We ran r²SCAN+rVV10 on RhSnS4 [No. 12] and found that its g(EF) is 0.66 per eV per atom.
We ran r2SCAN on YScHf2P4 [No. 10] and found that its g(EF) is 0.36 per eV per atom.